Simulation summary

hexagonal WSi2 by DFT (r2SCAN) => thermal expansion coefficient along the a axis at 300 K 8.4 ppm/K, thermal expansion coefficient along the b axis at 300 K 8.4 ppm/K, αc(300 K) 4.4 ppm/K [lab value: WSi2 (tetragonal, I4/mmm): linear thermal expansion coefficient = 7.5 10⁻⁶/K (single crystal, in the basal plane, 293 to 1073 K), linear thermal expansion coefficient = 9.7 10⁻⁶/K (single crystal, along c, 293 to 1073 K)]
Ga4BiAs3 [Amm2] by r2SCAN+rVV10 => thermal expansion coefficient along the a axis at 300 K 6.0 ppm/K, thermal expansion coefficient along the b axis at 300 K 6.5 ppm/K, αc(300 K) 7.4 ppm/K
CoYGe [Pnma, no. 62] by DFT (r2SCAN) => thermal expansion coefficient along the a axis at 300 K 10.6 ppm/K, thermal expansion coefficient along the b axis at 300 K 8.8 ppm/K, αc(300 K) 17.0 ppm/K
Mn2Ge [P63/mmc] by DFT (r2SCAN) => thermal expansion coefficient along the a axis at 300 K 14.7 ppm/K, thermal expansion coefficient along the b axis at 300 K 14.7 ppm/K, αc(300 K) 24.0 ppm/K
alpha-CdP2 by DFT (r2SCAN) => thermal expansion coefficient along the a axis at 300 K 5.5 ppm/K, thermal expansion coefficient along the b axis at 300 K 8.3 ppm/K, αc(300 K) 6.3 ppm/K
ε-Ti2N by DFT (r2SCAN) => thermal expansion coefficient along the a axis at 300 K 5.6 ppm/K, thermal expansion coefficient along the b axis at 300 K 5.6 ppm/K, αc(300 K) 6.0 ppm/K
α-AlF3 [R-3c] by DFT (r2SCAN) => thermal expansion coefficient along the a axis at 300 K 27.0 ppm/K, thermal expansion coefficient along the b axis at 300 K 27.0 ppm/K, αc(300 K) 2.6 ppm/K
3R-WS2 by r2SCAN+rVV10 => thermal expansion coefficient along the a axis at 300 K 5.5 ppm/K, thermal expansion coefficient along the b axis at 300 K 5.5 ppm/K, αc(300 K) 9.9 ppm/K
monoclinic HfO2 [P21/c, no. 14] by DFT (r2SCAN) => thermal expansion coefficient along the a axis at 300 K 5.5 ppm/K, thermal expansion coefficient along the b axis at 300 K 1.9 ppm/K, αc(300 K) 9.0 ppm/K [lab value: linear thermal expansion coefficient = 6.5 10⁻⁶/K (monoclinic, 273 to 673 K)]